| crystal | symmetry | functional | result |
|---|---|---|---|
| CsTlRuBr6 | F-43m | DFT-r2SCAN | conventional cell volume (Z = 4) 1160 Å³; volume per atom 32.23 Å³ |
| Cu4ZnAl | Pmmn | DFT-r2SCAN | conventional cell volume 291.8 Å³; number of formula units Z 4 |
| Ti2S3Se | P3m1 | PBE+D3(BJ) | conventional cell volume 114.3 Å³; number of atoms in the cell 6; volume per atom 19.06 Å³ |
| Hf4Ta2TlB8Bi | Imm2 | DFT-PBEsol | conventional cell volume 423.0 Å³; number of formula units Z 2 |
| RuRh3Al4 | Pmmm | TPSS | conventional cell volume (Z = 1) 106.5 Å³; volume per atom 13.31 Å³ |
| Y2Cl2I3Br | P1 | PET-OMat-S+D3(BJ) (machine-learned potential) | conventional cell volume (8 atoms) 303.1 Å³ |
| ZnV3O(PO4)3 | P21/m | r2SCAN+U | conventional cell volume (40 atoms) 466.0 Å³ |
| MgNb5O12 | C2 | MACE-MPA-0 (machine-learned potential) | conventional cell volume (36 atoms) 575.2 Å³ |
| CoPtGe4 | R-3m | PET-OMat-S (machine-learned potential) | conventional cell volume (hexagonal axes, 18 atoms) 302.4 Å³ |
| NpS3 | P2_1/m | DFT-r2SCAN | conventional cell volume 197.9 Å³; number of atoms in the cell 8 |
| Ru2Ir7C | P3m1 | DFT-r2SCAN | conventional cell volume (Z = 1) 132.4 Å³; volume per atom 13.24 Å³ |
| cubic AlP | - | PET-OMAD-S (machine-learned potential) | conventional cell volume 163.7 Å³; number of atoms in the cell 8 |
| InGaSeTe | Cm | rev-vdW-DF2 | conventional cell volume 221.8 Å³; number of atoms in the cell 8 |
| monoclinic LaTaO4 | P21/c | DFT-r2SCAN | conventional cell volume (24 atoms) 327.8 Å³ |
| Ba3Ag2O2 | Pnma | r2SCAN+rVV10 | conventional cell volume 856.5 Å³; number of atoms in the cell 28 |
| TiMoSi | P-62m | SevenNet-0 (machine-learned potential) | conventional cell volume (9 atoms) 136.4 Å³ |